r²SCAN predicts that PdAu2Al2 [Cmc21] has a shear modulus of elasticity of 33.8 GPa, a Young modulus of 93.5 GPa, a Poisson ratio of 0.39, a density of 11.5 g/cm^3, a hydrostatic bulk modulus of 133 GPa and an elastic anisotropy index Aᵁ of 0.63. r²SCAN gives LaCo5Zn7 [Imm2, no. 44] a n(La 5d) per atom summed over filled states of 3.0, a La 5d-band center vs. EF (occupied states) of -2.67 eV, a n(La 4f) per atom summed over filled states of 0.2, a La 4f-band center vs. EF (occupied states) of -1.75 eV, a n(Co 3d) per atom summed over filled states of 7.9 and a Co 3d-band center vs. EF (occupied states) of -2.36 eV. r2SCAN+U predicts that Na4FeSbO6 [C2, no. 5] has an absolute local spin moment on Fe including SOC of 4.02 μB. r²SCAN predicts that the (103) surface plane of Ta2Ru [I4/mmm, no. 139] (Ta2Ru termination above Ta2Ru) has a direction-averaged surface stress (tensile positive) of 4.4 N/m. r²SCAN predicts that SrAgCuSe2 [C2/m] has a first-neighbor distance r(Cu–Se) of 2.39 angstrom, a first-neighbor distance r(Ag–Se) of 2.65 angstrom and a first-neighbor distance r(Sr–Se) of 2.99 angstrom. r²SCAN predicts that Y2Mg2In [R-3m] has a nearest-neighbour spacing d(Mg–Mg) of 3.03 angstrom and a first-neighbor distance r(Y–In) of 3.18 angstrom. strained cells' levels (r2SCAN, without spin-orbit coupling) gives SbAsTe3 [C2/m, no. 12] a deformation potential constant E1 for electrons of 2.4 eV. r²SCAN predicts that Ba6Cd2In [Fmmm, no. 69] has an avg. Bader vol. (Ba) of 43.5 Å³, an avg. Bader vol. (Cd) of 54.8 Å³ and an avg. Bader vol. (In) of 58.5 Å³. HSE gives a hafnium–oxygen divacancy in HfSiO4 [I41/amd, no. 141] (remark: v_Hf(-4) may not be converged) a binding energy Eb (positive means attraction) for Vac_Hf^{4-} + Vac_O^{2+} ⇌ (Vac_Hf–Vac_O)^{2-} of 3.79 eV and a binding energy Eb (positive means attraction) for Vac_Hf^{4-} + Vac_O^{1+} ⇌ (Vac_Hf–Vac_O)^{3-} of 2.65 eV. r²SCAN gives V2Ni9Sb [P4/mmm, no. 123] an absolute value of the nuclear quadrupole coupling constant of antimony of 56.1 MHz and a Sb NQR frequency ν_NQR (highest line) of 16.8 MHz. r²SCAN gives LaNi4Zn [P-6m2, no. 187] an E_form of -0.29 eV/atom. r²SCAN gives the (110) surface of Fe2TiSb [Fm-3m] a WF of 4.30 eV. evGW0@r2SCAN predicts that Ga2Al2As3Sb [R3m, no. 160] (on the lattice of Ga2Al2P3Sb) has a theoretical smallest direct gap of 1.649 eV. r2SCAN + spin-orbit coupling predicts that electrons in InSbSe [Pm] has a largest ratio of power factor to scattering time at room temperature of 8.6 ×10¹⁰ W/(m K² s), a largest ratio of power factor to scattering time at 600 K of 28 ×10¹⁰ W/(m K² s) and a largest ratio of power factor to scattering time at 900 K of 50 ×10¹⁰ W/(m K² s). r²SCAN predicts that Ba5Pd2Sb [I4/mcm, no. 140] has a number of interstitial electrons per formula unit of 0.05. r²SCAN predicts that Au3Ge2Sb2 [P-1, no. 2] has an absolute value of the nuclear quadrupole coupling constant of antimony of 118 MHz and a Sb NQR frequency ν_NQR (highest line) of 35.3 MHz.